DFT results

With PET-OMat-S (machine-learned potential), we obtain for BeHg3Te2S2 (Amm2) a cell volume V (Z = 2) of 447.5 Å³ and a volume per atom of 27.97 Å³.
Calculations on Au₆InSn (I4/mmm) with r²SCAN yield a unit cell volume of 307.2 Å³, a number of formula units Z of 2 and a volume per atom of 19.20 Å³.
Calculations on Ba2CuAl2 (R-3m) with optB88-vdW yield a unit cell volume (hexagonal axes, 15 atoms) of 499.4 Å³ and a volume per atom of 33.29 Å³.
With r²SCAN, we obtain for LuNiGa₂ (Cmcm) a volume of the unit cell (Z = 4) of 259.7 Å³ and a volume per atom of 16.23 Å³.
With r²SCAN, we obtain for trigonal lithium niobate a unit cell volume (hexagonal axes) of 316.7 Å³, a number of atoms in the cell of 30 and a volume per atom of 10.56 Å³.
With GGA-PBEsol, we obtain for Ge₂ZrSiO₆ (Pmm2) a cell volume V (Z = 1) of 121.4 Å³ and a volume per atom of 12.14 Å³.
With PBE+D3, we obtain for rock-salt calcium selenide (Fm3̄m) a conventional cell volume (Z = 4) of 207.2 Å³.
Calculations on Y4MgAg3 (Im-3m) with r²SCAN+rVV10 yield a unit cell volume of 388.5 Å³, a number of formula units Z of 2 and a volume per atom of 24.28 Å³.
Calculations on BaSrLuBiO₆ (Pc) with r²SCAN yield a conventional cell volume (Z = 2) of 300.6 Å³.
Calculations on Ba₄Ir₂AuZn (P6̄m2) with r²SCAN yield a unit-cell volume of 304.7 Å³, a number of atoms in the cell of 8 and a volume per atom of 38.08 Å³.
With HSE, we obtain for KAuO (I4/mmm) a conventional cell volume of 534.4 Å³ and a number of atoms in the cell of 24.
With r²SCAN, we obtain for Bi₂WSiO₈ (I4̄) a cell volume (Z = 2) of 302.2 Å³ and a volume per atom of 12.59 Å³.